| Formula | Space group | Functional | Result | lab value |
|---|---|---|---|---|
| monoclinic Fe₂O₄Sr | C2/m | r2SCAN meta-GGA | density 4.34 g/cm³; cohesive energy 5.36 eV/atom | - |
| orthorhombic Cl₂Sn | Pnma | r2SCAN+rVV10 | density 3.64 g/cm³; cohesive energy 3.22 eV/atom | density 3.951 g/cm³, cohesive energy 870.6 kJ/mol (enthalpy of atomisation at 298.15 K) |
| hexagonal AlLiZn₂ | P-6m2 | r2SCAN meta-GGA | density 4.56 g/cm³; energy above competing phases 120 meV/atom; cohesive energy 2.07 eV/atom; states at Fermi level 0.30 per eV per atom | - |
| 4H-S₂Sn | - | r2SCAN+rVV10 | density 4.38 g/cm³; energy above competing phases -86 meV/atom; cohesive energy 3.73 eV/atom | S2Sn (P-3m1): cohesive energy 3.49 eV per atom (heats of formation); S2Sn (α): density 4.5 g/cm³ |